DFT results

r2SCAN meta-GGA run on crystalline Mo3Hf on a-HfO2, with 2 O/nm² at the interface (remark: a learned potential made the glass) finished: Φ_m,vac (separated metal slab) = 4.581 eV, unrelaxed W_sep = 2.850 J/m2
r2SCAN meta-GGA run on Zr3CSb (space group Cmcm) finished: total DOS at the Fermi energy calculated with SOC = 0.45 per eV per atom
r²SCAN+rVV10 run on Fm-3m CaS(100)/Pnma SrZrO3(010) finished: separation work = 1.69 J/m2, shortest nearest-neighbour distance across the interface = 2.43 Å, interface dipole barrier = 0.527 eV
r2SCAN meta-GGA run on Sr3Zn7Al2 (space group R-3m) finished: compression modulus = 52 GPa
r2SCAN meta-GGA run on MgPdBi (space group F-43m) finished: electron–phonon coupling constant λ = 0.35, proportion of the total e-ph coupling strength λ carried by the three lowest-lying branches = 53 %, SC transition temperature (Tc) = 0.00 K, T_c (anisotropic) = 0.00 K, renormalized Sommerfeld coefficient γ_0(1 + λ_ep) = 3.5 mJ/(K² mol of formula units), total density of states at E_F (spin up + spin down) = 0.37 per eV per atom
DFT (PBEsol) run on Mn3Si (space group Fm-3m), +1% biaxial strain in the (001) plane, other dimensions held (remark: doubtful) finished: net magnetization = 0.26 μB per atom
HSE06 hybrid DFT run on SrMoS4 (space group C2/m) finished: computed minimum direct band gap = 1.84 eV
PBEsol+DMFT run on Fe5Al8 (space group I-43m), Ge_Al (11-fold site), 1 in 16 finished: maximum dynamically screened moment of a d shell in the paramagnetic state = 1.567 μB, maximum equal-time d-shell moment = 2.167 μB
r2SCAN meta-GGA run on MgTeO3 (space group Pnma) finished: low-frequency dielectric constant = 14.6
r²SCAN + SOC run on Sr6CaHf(BO3)6 (space group R-3), hole-type charge carriers (remark: The holes are so heavy that they may hop rather than move in bands, which the calculation assumes) finished: (S²σ/τ)_max at room temperature = 7.8 ×10¹⁰ W/(m K² s), (S²σ/τ)_max at T = 600 K = 8.0 ×10¹⁰ W/(m K² s), (S²σ/τ)_max at T = 900 K = 7.9 ×10¹⁰ W/(m K² s)
r²SCAN and HSE06 run on NaMnSb (space group P4/nmm) finished: low-frequency dielectric constant = 12.4
r2SCAN meta-GGA run on Na6PbO5 (space group I4mm), at 300 K finished: third-order anharmonic force in classically sampled thermal configurations as a percent of the harmonic force = 21, percent of heat-carrying phonon scattering due to four-phonon processes = 8, tunnelling contribution as a percentage of thermal conductivity = 16